Simulation summary

## Ga2SbTeSe3 in Cm
PET-MAD-S 1.6 (machine-learned potential) results
unit cell volume (14 atoms): 400.8 Å³

## Sn7C in P-4m2
r2SCAN results
unit cell volume (Z = 1): 239.1 Å³

## Li4Ni3Sn3Nb2O16 in Cm
r²SCAN+U results
unit cell volume: 618.2 Å³
number of formula units Z: 2
volume per atom: 11.04 Å³

## MnAl2Si in P63/mmc
r2SCAN results
unit cell volume: 109.2 Å³
number of formula units Z: 2